Simulation summary

w-boron nitride by DFT-PBE → conventional cell volume 23.87 Å³, number of atoms in the cell 4
chalcopyrite zinc silicon diphosphide in I4̄2d by DFT-PBEsol → conventional cell volume 299.3 Å³, number of atoms in the cell 16
orthorhombic C₅H₃At₂N in Fmm2 by r²SCAN+rVV10 → conventional cell volume 722.3 Å³, number of formula units Z 4
monoclinic Cl₈K₂Se in C2/m by r²SCAN+rVV10 → conventional cell volume (22 atoms) 631.6 Å³